Formula	Space group	Method	Dimensionless magnetic hardness (κ)	Theoretical maximum energy product [kJ/m³]	Spin-only magnetisation [T]
NiMn2Se4	C2/m	r2SCAN + SOC	1.16	55	0.53